Crystal; Symmetry; Theory; Cell volume per atom [Å³ per atom]
trigonal CuNi2Co2; P-3m1; DFT (r2SCAN); 11